DFT results

At the r²SCAN level, K2MgB4N4H20 in I41/a shows an elongation of the equilibrium shape of 1.01, a flatness of the equilibrium shape of 1, a mean surface energy of the equilibrium shape of 0.23 J/m² and a formation energy of a 5 nm particle of -0.436 eV per atom.

According to r²SCAN, TlY4N3 in P63/mmc has an elongation of the equilibrium shape of 1.11, a flatness of the equilibrium shape of 1, a mean surface energy of the equilibrium shape of 1.45 J/m², a formation energy of a 5 nm particle of -1.375 eV per atom, a sphericity of the equilibrium shape of 0.95 and a share of the equilibrium shape on {0001} of 9.9 %.

According to r²SCAN, orthorhombic GaO in Imm2 has an elongation of the equilibrium shape of 1.03 and a share of the equilibrium shape on its main form of face of 35 %.

At the r²SCAN level, Y2BiO2 in I4/mmm shows an elongation of the equilibrium shape of 1, a flatness of the equilibrium shape of 1.02, a share of the equilibrium shape on its main form of face of 42 %, a mean surface energy of the equilibrium shape of 0.866 J/m², a formation energy of a 5 nm particle of -2.801 eV per atom and a sphericity of the equilibrium shape of 0.92.

At the r²SCAN level, Sr2EuSbO6 in P21/c shows an elongation of the equilibrium shape of 1.007, a flatness of the equilibrium shape of 1.02, a share of the equilibrium shape on its main form of face of 24 %, a mean surface energy of the equilibrium shape of 1.17 J/m², a formation energy of a 5 nm particle of -2.601 eV per atom and a sphericity of the equilibrium shape of 0.94.

At the r2SCAN+rVV10 level, hexagonal CaCuBi in P63/mmc shows an elongation of the equilibrium shape of 1, a flatness of the equilibrium shape of 1.11, a mean surface energy of the equilibrium shape of 0.84 J/m², a formation energy of a 5 nm particle of -0.412 eV per atom and a sphericity of the equilibrium shape of 0.95.

At the r2SCAN+rVV10 level, orthorhombic Th2Co2In in Cmmm shows an elongation of the equilibrium shape of 1.05, a flatness of the equilibrium shape of 1.09, a share of the equilibrium shape on its main form of face of 34 %, a mean surface energy of the equilibrium shape of 1.494 J/m², a formation energy of a 5 nm particle of -0.036 eV per atom and a sphericity of the equilibrium shape of 0.95.

At the r2SCAN+rVV10 level, FeB-type HfSi in Pnma shows an elongation of the equilibrium shape of 1.14, a flatness of the equilibrium shape of 1.05, a share of the equilibrium shape on its main form of face of 36 %, a mean surface energy of the equilibrium shape of 2.071 J/m², a formation energy of a 5 nm particle of -0.601 eV per atom and a sphericity of the equilibrium shape of 0.93.

According to r²SCAN, Mn5Si3-type Zr5Si3 has an elongation of the equilibrium shape of 1, a flatness of the equilibrium shape of 1.14, a share of the equilibrium shape on its main form of face of 32 %, a mean surface energy of the equilibrium shape of 1.978 J/m², a formation energy of a 5 nm particle of -0.571 eV per atom and a sphericity of the equilibrium shape of 0.96.